DFT results

formula  symmetry  system  functional  remark  result
Ca2ScTaO6  #11  at 300 K  DFT-r2SCAN  -  lattice thermal conductivity 4.2 W/m·K; isotopically pure lattice thermal conductivity 4.2 W/m·K; phonon thermal conductivity for a grain size of 100 nm 3.3 W/m·K; phonon thermal diffusivity 1.6 mm²/s; CV 2.67 MJ/(m³ K); heat-capacity-weighted anharmonic linewidth-to-frequency ratio in percent 2.3
gamma-Nb4N3  -  at 600 K  DFT-r2SCAN  metallic, and in good metals electrons carry most of the heat; by r2SCAN, their part is 20 W/(m K) at 300 K; the lattice part leaves out scattering by electrons, so may be too high  lattice thermal conductivity κL in the a direction 13 W/m·K; κ_lat (b axis) 13 W/m·K; c-axis phonon thermal conductivity kph 10 W/m·K
Zn2PdF6  #162  at 300 K  DFT-r2SCAN  -  lattice thermal conductivity κL in the a direction 6.7 W/m·K; κ_lat (b axis) 6.7 W/m·K; c-axis phonon thermal conductivity kph 5.7 W/m·K
tau-Co20Al3B6  -  at 600 K  DFT-r2SCAN  metallic, and in good metals electrons carry most of the heat; by PBEsol, their part is 11 W/(m K) at 300 K; the lattice part leaves out scattering by electrons, so may be too high  lattice thermal conductivity 4.4 W/m·K; isotopically pure lattice thermal conductivity 4.4 W/m·K; phonon thermal conductivity for a grain size of 100 nm 3.5 W/m·K; phonon thermal diffusivity 1.1 mm²/s; CV 4.07 MJ/(m³ K); heat-capacity-weighted anharmonic linewidth-to-frequency ratio in percent 2.2
Ca2HfSnN4  #10  at 300 K  DFT-r2SCAN  -  lattice thermal conductivity κL in the a direction 7.8 W/m·K; κ_lat (b axis) 11 W/m·K; c-axis phonon thermal conductivity kph 6.7 W/m·K
AgSnO(AsO4)  C2/c  at 300 K  DFT-r2SCAN  -  lattice thermal conductivity κL in the a direction 2.1 W/m·K; κ_lat (b axis) 1.7 W/m·K; c-axis phonon thermal conductivity kph 2.1 W/m·K
MnZrO3  #161  at 600 K  r²SCAN+U  -  lattice thermal conductivity 3.6 W/m·K; isotopically pure lattice thermal conductivity 3.6 W/m·K; phonon thermal conductivity for a grain size of 100 nm 2.8 W/m·K; phonon thermal diffusivity 1.1 mm²/s; CV 3.19 MJ/(m³ K); heat-capacity-weighted anharmonic linewidth-to-frequency ratio in percent 6.0
MnVO3  P-1  at 300 K  r²SCAN+U  -  lattice thermal conductivity κL in the a direction 8.8 W/m·K; κ_lat (b axis) 8.5 W/m·K; c-axis phonon thermal conductivity kph 7.6 W/m·K